Calculations on CdI2-type hafnium ditelluride (at 1 GPa) with rSCAN yield an average DOS within approximately ±0.2 eV of the Fermi level of 0.193 states/eV per atom and an average electron speed at the Fermi level of 3.958 10⁵ m/s.